- lautite (CuAsS): r2SCAN + SOC (remark: The undoped crystal's own electrons and holes change the coefficient by 10 μV/K or more up to 10¹⁹ per cm³ at 300 K, up to 10²⁰ at 600 K and up to 10²⁰ at 900 K, and the second set's often at heavier doping and lower temperature too. Those values, of which some even have their sign reversed, hang on the overlap, and on giving electrons and holes the same relaxation time. r2SCAN can close a real gap. HSE06 gives these bands a gap of 0.57 eV) intrinsic Seebeck coefficient at 300 K with DOS scattering 4 μV/K, intrinsic Seebeck coefficient at 600 K with DOS scattering 2 μV/K, intrinsic Seebeck coefficient at 900 K with DOS scattering -14 μV/K
- NaNbO2 (space group P63/mmc): r2SCAN + SOC intrinsic Seebeck coefficient at 900 K with DOS scattering 917 μV/K